compound	theory	result
silicon with boron and phosphorus concentrations of 10^19.9 and 10^16 cm⁻³ respectively, grown at 1200 °C under a hydrogen partial pressure of 10^−4 bar and post-annealed at 600 °C	VASP (PBEsol with hybrid band edges)	log10 of the holes per cm³ 19.90; acceptor level 0.0274 eV; supersaturation -0.0294 eV
GaP doped to 10^17.1 cm⁻³ with zinc, grown at 800 °C in 10^−1 bar of hydrogen with the anion chemical potential a fraction 0.75 of the way from the anion-poor to the anion-rich limit, and subsequently annealed at 475 °C	VASP (PBEsol with hybrid band edges)	log10 of the holes per cm³ 17.06; acceptor level 0.0451 eV; log10 of the compensating charge per cm³ 15.18; supersaturation -0.743 eV
CdTe, doped with 10^17.5 cm⁻³ As and 10^17 cm⁻³ Cl, grown at 850 °C with anion share 0.3	VASP (PBEsol with hybrid band edges)	log10 of the holes per cm³ 17.08; acceptor level 0.0729 eV; log10 of the compensating charge per cm³ 17.13; supersaturation -0.487 eV
Li-doped SnO (10^19.6 cm⁻³) grown at 680 °C with an anion share of 1	our DFT code (r2SCAN)	log10 of the holes per cm³ 19.62; supersaturation -0.191 eV
GaAs doped to 10^18.35 cm⁻³ with beryllium, grown at 575 °C in 10^−0.5 bar of hydrogen with the anion chemical potential a fraction 0.65 of the way from the anion-poor to the anion-rich limit, and subsequently annealed at 575 °C	VASP (PBEsol)	log10 of the holes per cm³ 18.35; acceptor level 0.0202 eV; log10 of the compensating charge per cm³ 12.49; log10 of the solubility per cm³ 20.62; supersaturation -0.834 eV
GaAs doped to 10^17.35 cm⁻³ with magnesium, grown at 720 °C in 10^−1 bar of hydrogen with the anion chemical potential a fraction 0.4 of the way from the anion-poor to the anion-rich limit, and subsequently annealed at 550 °C	VASP (PBEsol with hybrid band edges)	log10 of the holes per cm³ 17.32; log10 of the compensating charge per cm³ 12.83; supersaturation -0.388 eV
Nb-doped WS₂ (10^20 cm⁻³) grown at 900 °C with an anion share of 0.8	VASP (PBEsol with hybrid band edges)	log10 of the holes per cm³ 18.94; acceptor level 0.186 eV; supersaturation -0.348 eV
GaAs with 40% GaP, doped with 10^16.87 cm⁻³ Be, grown at 720 °C with anion share 0.4	our DFT code (r2SCAN)	log10 of the holes per cm³ 16.85; log10 of the solubility per cm³ 20.15; supersaturation -1.14 eV
WSe₂ doped to 10^19.7 cm⁻³ with arsenic, grown at 1100 °C in 10^−3.5 bar of hydrogen with the anion chemical potential a fraction 0.15 of the way from the anion-poor to the anion-rich limit, and subsequently annealed at 425 °C	VASP (PBEsol with hybrid band edges)	log10 of the holes per cm³ 18.46; acceptor level 0.189 eV; log10 of the compensating charge per cm³ 12.05; supersaturation -0.0828 eV
Li-doped MgSe (10^17.65 cm⁻³) grown at 680 °C with an anion share of 1	VASP (PBEsol)	log10 of the holes per cm³ 13.53; log10 of the solubility per cm³ 20.74; supersaturation -0.390 eV
silicon grown at 850 °C under a hydrogen partial pressure of 10^−3.5 bar with zinc and tin concentrations of 10^16 and 10^18.1 cm⁻³ respectively	VASP (PBEsol with hybrid band edges)	log10 of the holes per cm³ 15.75; acceptor level 0.112 eV; log10 of the solubility per cm³ 15.14; supersaturation 0.171 eV
(Zn, Te)-codoped GaSb (10^20.7 and 10^19.7 cm⁻³, respectively) grown at 700 °C and an anion share of 0.78	HSE (33% exact exchange) defect energies in mass action	log10 of the holes per cm³ 20.58; log10 of the solubility per cm³ 20.62